At the MACE-MPA-0 (machine-learned potential) level, La2CuIn [P4/mmm, no. 123] shows a cell volume of 110.1 Å³ and a number of formula units Z of 1.
According to DFT (r2SCAN), MgAu2Ge [P2_1/m, no. 11] has a cell volume of 146.5 Å³ and a number of formula units Z of 2.